{"formula": "CaBi2GaO6", "sg": "R3, no. 146", "xc": "r2SCAN", "4p-projected electron count per Ga site in the occupied bands": 0.7, "Ga 4p-band center vs. VBM (occupied states) [eV]": -4.12, "2p-projected electron count per O site in the occupied bands": 5.0, "O 2p-band center vs. VBM (occupied states) [eV]": -2.85}
{"formula": "RbZn2NpCl8", "sg": "R-3, no. 148", "xc": "r²SCAN+U", "4p-projected electron count per Rb site in the occupied bands": 6.0, "Rb 4p-band center vs. VBM (occupied states) [eV]": -9.95, "3d-projected electron count per Zn site in the occupied bands": 10, "Zn 3d-band center vs. VBM (occupied states) [eV]": -6.26, "6d-projected electron count per Np site in the occupied bands": 1.6, "5f-projected electron count per Np site in the occupied bands": 4.2}
{"formula": "Rb4BiPu3Se8", "sg": "R-3m, no. 166", "xc": "r²SCAN+rVV10", "5f-projected electron count per Pu site in the occupied bands": 5.3, "Pu 5f-band center vs. VBM (occupied states) [eV]": -0.59, "4p-projected electron count per Se site in the occupied bands": 4.7, "Se 4p-band center vs. VBM (occupied states) [eV]": -2.34}
{"formula": "NiPdZn2", "sg": "P4/mmm, no. 123", "xc": "r2SCAN", "3d-projected electron count per Ni site in the occupied bands": 9.1, "occupied Ni 3d band center relative to the Fermi level [eV]": -1.83, "4d-projected electron count per Pd site in the occupied bands": 9.6, "occupied Pd 4d band center relative to the Fermi level [eV]": -3.34, "3d-projected electron count per Zn site in the occupied bands": 10, "occupied Zn 3d band center relative to the Fermi level [eV]": -7.47}